1. C7H7CuINO2 (No. 14): r²SCAN+rVV10 volume of the unit cell 849.7 Å³, number of formula units Z 4, volume per atom 11.18 Å³
2. Ti2N2Se (No. 164): AM05 cell volume 62.97 Å³, number of atoms in the cell 5
3. TaWS3Se (P3m1): rVV10 cell volume V 239.9 Å³, number of formula units Z 2, volume per atom 19.99 Å³
4. Ni5SnSe2 (No. 139): r²SCAN+rVV10 cell volume 242.3 Å³, number of formula units Z 2
5. HfWN2 (No. 174): MACE-MPA-0 (machine-learned potential) cell volume V 138.0 Å³, number of formula units Z 3
6. HgZnS2 (I-42d): HSE06+D3 unit cell volume (16 atoms) 349.3 Å³
7. HfCuGe (I4/mmm): r²SCAN unit-cell volume 190.8 Å³, number of atoms in the cell 12, volume per atom 15.90 Å³
8. Ga2Se3 (Pnma): rev-vdW-DF2 unit cell volume (20 atoms) 532.3 Å³
9. AgNO3 (silver nitrate) (No. 167): SevenNet-l3i5 (machine-learned potential) volume of the unit cell (hexagonal axes, 30 atoms) 421.1 Å³
10. CuAgZnSiSe2Te2 (No. 5): HSE06 cell volume 409.9 Å³, number of formula units Z 2, volume per atom 25.62 Å³
11. Hf2PdSb3 (No. 115): PET-MAD-S 1.6 (machine-learned potential) volume of the unit cell (6 atoms) 133.1 Å³, volume per atom 22.19 Å³
12. TaW (Cmmm): EAM (force field) unit cell volume (Z = 2) 67.06 Å³
13. 3R-molybdenum diselenide: MACE-MPA-0+D3(BJ) (machine-learned potential) unit cell volume (hexagonal axes, Z = 3) 181.7 Å³
14. NbRhPtAg (No. 119): GGA-PBEsol cell volume (8 atoms) 122.5 Å³
15. ScZrRuCo (No. 216): GGA-PBEsol unit cell volume (16 atoms) 252.1 Å³, volume per atom 15.76 Å³
16. Cd2Hg3SSeTe3 (No. 8): vdW-DF-cx cell volume V 619.1 Å³, number of formula units Z 2
17. SnSb2Te4 (R-3m): rev-vdW-DF2 unit cell volume (hexagonal axes) 682.7 Å³, number of formula units Z 3
18. L12 TiPt3 (No. 221): r²SCAN unit cell volume (4 atoms) 60.28 Å³
19. Si11GeN16 (P1): GFN1-xTB (tight binding) unit cell volume 322.9 Å³, number of atoms in the cell 28
20. GdZnGa (No. 194): GGA-PBEsol unit-cell volume (Z = 2) 119.1 Å³
21. AgIn4AlTe8 (No. 111): optB88-vdW cell volume 503.5 Å³, number of atoms in the cell 14
22. W9C (No. 139): r²SCAN unit cell volume 299.4 Å³, number of atoms in the cell 20
23. TaMoC2 (No. 174): SOGGA unit cell volume 134.8 Å³, number of formula units Z 3
24. Mo2RhIr (Pmmm): r²SCAN volume of the unit cell (4 atoms) 58.49 Å³